Crystal & Space group & Method & Result \\
\hline
Pt & Fm-3m & rev-vdW-DF2 & unit cell volume 61.85 Å³; number of atoms in the cell 4 \\
tetragonal Zn3P2S8 & P-4n2 & HSE06+D3 & unit cell volume 534.0 Å³; number of formula units Z 2 \\
orthorhombic Mo5W & Cmmm & r²SCAN & unit cell volume 188.2 Å³; number of atoms in the cell 12; volume per atom 15.69 Å³ \\
orthorhombic CoFeCuSrF8 & Cmm2 & PET-OMat-S (machine-learned potential) & unit cell volume 339.9 Å³; number of atoms in the cell 24; volume per atom 14.16 Å³ \\